First-principles data

r2SCAN+rVV10 run on film of MnGa(101) (P4/mmm) on FeF2(101) (P4_2/mnm) (remark: this method failed a lab check: work of separation) finished: work of separation = 1.06 J/m²
r2SCAN+rVV10 run on a-Zn0.33Sn0.26In0.21Ga0.2Ox (remark: a learned potential made the glass) finished: density = 6.08 g/cm³
r2SCAN run on SrYIn6 (P4/mmm) finished: shear modulus = 26.5 GPa, Young's modulus = 67.0 GPa, Poisson ratio = 0.26, density = 6.87 g/cm³, hydrostatic bulk modulus = 47.2 GPa, universal anisotropy index = 0.13
HSE06 run on thallium tin sulfide Tl2Sn2S3 (No. 15), (110) slab, Tl termination above S, from the bulk band edges finished: surface electron affinity = 3.49 eV
r2SCAN+rVV10 run on AgBSe2 (No. 15) finished: electron mass within layers = 0.54 m_e, electron density of states mass = 1.6 m_e, effective density of conduction states at 300 K = 5.1e+19 per cm³, distance to the next conduction band = 0.12 eV, hole mass = 0.62 m_e, hole mass within layers = 0.47 m_e
r2SCAN+rVV10 run on bismuth telluride (Bi2Te3) (No. 62) (remark: elastically unstable) finished: elastic constant (C11) = 23.6 GPa, elastic constant (C12) = 14.1 GPa, elastic constant (C13) = 17.7 GPa, elastic constant (C22) = 59.1 GPa, elastic constant (C23) = 22.0 GPa, elastic constant (C33) = 51.9 GPa
r2SCAN+rVV10 run on bismuth scandium sulfide Bi3ScS6 (No. 148) finished: electrons' distance to the next band at their edge = 0.52 eV, holes' least distance to the next band, among the states near their edge = 0.00 eV, hole mass in the lightest direction = 1.30 mₑ, hole mass in the heaviest direction = 1.41 mₑ, distance from the holes' edge to the other spin's = 0.00 eV, holes' distance to the next band at their edge = 0.15 eV
r2SCAN run on Mg2CrN3 (Cmc21), at 300 K finished: median free path (heat carriers) = 86 nm, median speed (heat carriers) = 4.6 km/s, median lifetime (heat carriers) = 15 ps
r2SCAN with HSE06 band edges run on Ag3Sn on CdS(0001) (remark: this method failed its lab check) finished: electron barrier = 0.29 eV, hole barrier = 1.87 eV
HSE06 + spin-orbit coupling run on SrZnPF (No. 129), n-type carriers finished: highest power factor over relaxation time (300 K) = 4.0 ×10¹⁰ W/(m K² s), highest power factor over relaxation time (600 K) = 10 ×10¹⁰ W/(m K² s), highest power factor over relaxation time (900 K) = 20 ×10¹⁰ W/(m K² s)
r2SCAN+U run on chromium oxide Cr8O21 (No. 2) finished: largest spin moment within a sphere = 2.27 μB
HSE06 run on strontium silver oxide Sr5AgO6 (No. 12), (010) slab, film thickness 5.3 Å (remark: doubtful: it includes the strain energy of another functional's geometry) finished: surface energy = 1.32 J/m²
r2SCAN run on alpha-lithium oxide finished: band gap's slope at 300 K (by thermal expansion) = -0.15 meV/K, band gap's zero point shift (by thermal expansion) = -56 meV, band gap's shift at 300 K (by thermal expansion) = -77 meV
r2SCAN run on potassium copper zirconium sulfide KCuZrS3 (No. 63) finished: mean on site force constant (K) = 29 N/m, mean on site force constant (Cu) = 82 N/m, mean on site force constant (Zr) = 145 N/m, mean on site force constant (S) = 124 N/m
r2SCAN run on Y-Mg-In compound Y2MgIn3 (No. 69) finished: absorption of a small sphere in water (400 to 700 nm) = 13 μm²/μm³, absorption of a small sphere in water (700 to 1350 nm) = 5.2 μm²/μm³
r2SCAN run on bismuth oxytelluride (Bi2O2Te) (No. 139), bismuth-site gallium (GaBi), 1-in-10 replacement finished: substitution energy = -0.07 eV